| Compound | Space group | Theory | Remark | Result |
|---|---|---|---|---|
| Fe-Ir-Ga compound Fe2IrGa | F-43m | r2SCAN | - | total magnetic moment 5.78 μB per formula unit |
| Li6YSb3 (lithium yttrium antimonide) | R-3m | r²SCAN+rVV10 | - | net moment 0.00 μB/formula unit |
| L12 Ni3Pt | Pm-3m | PW91 | - | total magnetic moment 2.21 μB/formula unit |
| Mn2AlO2F3 | Pnma | r²SCAN+U | - | magnetic moment 0.00 μB per formula unit |
| RuTeS | P21 | r²SCAN+rVV10 | - | magnetic moment 0.00 μB per formula unit |
| Ni3N (nickel nitride) | R-3c | r2SCAN | - | total magnetic moment 0.00 μB/formula unit |
| CrIr2O6 (chromium iridium oxide) | P42/mnm | r2SCAN | - | total magnetic moment 0.00 μB per formula unit |
| Ru5Si3 (ruthenium silicide) | Pbam | PBEsol | - | total magnetic moment 0.00 μB/formula unit |
| Rb2PuCl6 (rubidium plutonium chloride) | P-3m1 | HISS | another spin order may be lower | magnetic moment per formula unit 4.00 μB |
| SrO2 (strontium peroxide) | Immm | r2SCAN | - | magnetic moment per formula unit 0.00 μB |
| tetragonal dimanganese boride | - | revPBE | in its own antiferromagnetic order | net magnetic moment 0.00 μB per formula unit |
| Cr-Ni-Al compound CrNi5Al6 | Cmmm | r2SCAN | - | total spin moment 0.00 μB/formula unit |
| KCrOsO6 | P312 | r2SCAN | not the ground state | net moment 3.00 μB per formula unit |
| MgZrTa2O8 (magnesium zirconium tantalum oxide) | C2/c | PBEsol | - | total spin moment 0.00 μB/formula unit |
| VIr2 | I41/amd | v2-sregTM | - | total magnetic moment per formula unit 0.32 μB |
| M'-gadolinium tantalate | - | r2SCAN | - | magnetic moment 0.00 μB per formula unit |
| L12 Mn3Sb | Pm-3m | r2SCAN | - | magnetic moment 3.17 μB/formula unit |
| Mg-Au compound MgAu3 | Pm-3m | r2SCAN | - | net magnetic moment per formula unit 0.00 μB |
| Ag6RuF12 (silver ruthenium fluoride) | R-3 | r2SCAN | - | magnetic moment 0.00 μB per formula unit |
| Mn-Ru-Ni-Ga compound MnRuNiGa | F-43m | LDA | - | total spin moment 3.84 μB/formula unit |
| CaHf4O9 (calcium hafnium oxide) | C2/m | r2SCAN | - | magnetic moment 0.00 μB per formula unit |
| Ni4O3(O2) | R-3m | r²SCAN+U | - | total spin moment 0.00 μB per formula unit |
| Mn-Fe-Co-Pt compound Mn2Fe3Co2Pt | C2/m | LDA | another spin order may be lower | total spin moment per formula unit 17.43 μB |
| La-Ru-Zn-Pb compound La2RuZnPb | Pmc21 | r2SCAN | - | net moment per formula unit 0.00 μB |
| Mn3AsTe2 | R-3m | r2SCAN | - | total spin moment 4.05 μB/formula unit |
| Mn-Co-Pd-Ni compound MnCoPd2Ni2 | P2/m | PBEsol | another spin order may be lower | magnetic moment per formula unit 7.00 μB |
| NiO (nickel oxide) | R-3m | LDA+U | - | magnetic moment 0.00 μB/formula unit |
| BiOF (bismuth oxyfluoride) | Pbcm | r2SCAN | - | magnetic moment 0.00 μB per formula unit |
| C10H18N2NiO8 | P21/c | r²SCAN+rVV10 | - | net magnetic moment per formula unit 2.00 μB |
| Fe7Al2 | P-3m1 | r2SCAN | - | total magnetic moment 16.64 μB per formula unit |
| Rb4RhO4 (rubidium rhodium oxide) | C2/m | HSE06 | another spin order may be lower | magnetic moment 3.00 μB/formula unit |
| α-TeO2 | P41212 | r2SCAN | - | total magnetic moment 0.00 μB per formula unit |